Computed values

## zinc-blende gallium arsenide in F$\bar{4}$3m, cubic, point defect $\mathrm{Cl_{i}}$
r2SCAN with HSE06 band edges results
transition level (+/−) above E$_v$: 0.95 eV
transition level (+/−) below E$_c$: 0.41 eV

## cubic scandia, point defect $\mathrm{Si_{O}}$
r2SCAN with HSE06 band edges results
remark: further charges may be stable
double acceptor level (−/2−) above E$_v$: 4.85 eV
double acceptor level (−/2−) below E$_c$: 0.84 eV

## MgBeSn2As4 in I-4, Be vacancy
r2SCAN+rVV10 with HSE06 band edges results
donor level (+/0) above E$_v$: 0.38 eV
donor level (+/0) below E$_c$: 0.88 eV
transition level (0/2−) above E$_v$: 0.48 eV
transition level (0/2−) below E$_c$: 0.78 eV

## triclinic ordered Ge$_{0.3125}$Si$_{0.6875}$ in P1, triclinic, point defect $\mathrm{In_{Ge}}$, Wyck. 1a, frac. coords. 0.49 0.43 0.69
HSE06 results
acceptor level (0/−) above E$_v$: 0.03 eV
acceptor level (0/−) below E$_c$: 1.05 eV

## tetragonal AgAlCd$_2$O$_4$ in I$\bar{4}$2m, tetragonal, point defect $\mathrm{V_{Al}}$
HSE06 results
double donor level (2+/+) above E$_v$: 0.48 eV
double donor level (2+/+) below E$_c$: 0.88 eV
donor level (+/0) above E$_v$: 0.78 eV
donor level (+/0) below E$_c$: 0.58 eV

## wurtzite gallium nitride, ($\mathrm{V_{Ga}}$–$\mathrm{Be_{Ga}}$) defect complex
r²SCAN results
remark: Be_Ga–v_Ga(-4) may not be converged; Be_Ga–v_Ga can rearrange into a lower defect
transition level (3−/4−) above E$_v$: 2.60 eV

## CaMgSe2 in R-3m, Br on Se's site
HSE06 results
donor level (+/0) above E$_v$: 3.33 eV
donor level (+/0) below E$_c$: 0.03 eV

## tetragonal GaN$_4$PZn$_2$ in I$\bar{4}$, tetragonal, point defect $\mathrm{Si_{Ga}}$
r2SCAN with HSE06 band edges results
donor level (+/0) above E$_v$: 3.84 eV
donor level (+/0) below E$_c$: 0.04 eV

## Ca4Ta2O9 in P21/c, Ti on Ta's site, site 4e at 0.33 0.51 0.16
r2SCAN with HSE06 band edges results
double donor level (2+/+) above E$_v$: 0.92 eV
double donor level (2+/+) below E$_c$: 4.66 eV
transition level (+/−) above E$_v$: 1.29 eV
transition level (+/−) below E$_c$: 4.29 eV
double acceptor level (−/2−) above E$_v$: 5.32 eV
double acceptor level (−/2−) below E$_c$: 0.26 eV

## triclinic ordered Hf$_{0.25}$Zr$_{0.75}$O$_2$ in P1, triclinic, point defect $\mathrm{V_{Hf}}$
HSE06 results
remark: further charges may be stable
double donor level (2+/+) above E$_v$: 0.50 eV
double donor level (2+/+) below E$_c$: 5.05 eV
donor level (+/0) above E$_v$: 0.96 eV
donor level (+/0) below E$_c$: 4.59 eV
acceptor level (0/−) above E$_v$: 1.70 eV
acceptor level (0/−) below E$_c$: 3.86 eV

## orthorhombic lead bromide iodide in Pnma, orthorhombic, point defect $\mathrm{O_{I}}$
r2SCAN+rVV10 with HSE06 band edges results
remark: further charges may be stable
acceptor level (0/−) above E$_v$: 0.73 eV
acceptor level (0/−) below E$_c$: 2.53 eV

## orthorhombic As$_2$GeK$_2$ in Ibam, orthorhombic, point defect $\mathrm{Si_{As}}$
r2SCAN+rVV10 with HSE06 band edges results
remark: further charges may be stable
acceptor level (0/−) above E$_v$: 0.95 eV
acceptor level (0/−) below E$_c$: 0.62 eV

## tetragonal Al$_2$SiTe in I$\bar{4}$2d, tetragonal, point defect $\mathrm{Te_{i}}$
HSE06 results
transition level (2+/0) above E$_v$: 0.43 eV
transition level (2+/0) below E$_c$: 1.15 eV
transition level (0/2−) above E$_v$: 1.46 eV
transition level (0/2−) below E$_c$: 0.12 eV

## amorphous SiO2, B on Si's site, mean over sites
HSE06 results
remark: this method failed its lab check; a learned potential made the glass; HSE06 spreads holes too much in silica
acceptor level (0/−) above E$_v$: 2.50 eV
acceptor level (0/−) below E$_c$: 4.99 eV

## ZrO2 in Pca21, P on O's site, site 4a at 0.13 0.43 0.36
HSE06 results
remark: further charges may be stable
transition level (3+/+) above E$_v$: 2.94 eV
transition level (3+/+) below E$_c$: 2.56 eV
transition level (+/−) above E$_v$: 3.31 eV
transition level (+/−) below E$_c$: 2.19 eV

## rhombohedral Al$_2$C$_3$N$_6$ in R$\bar{3}$c, rhombohedral, point defect $\mathrm{S_{N}}$
r2SCAN with HSE06 band edges results
transition level (+/−) above E$_v$: 2.64 eV
transition level (+/−) below E$_c$: 1.54 eV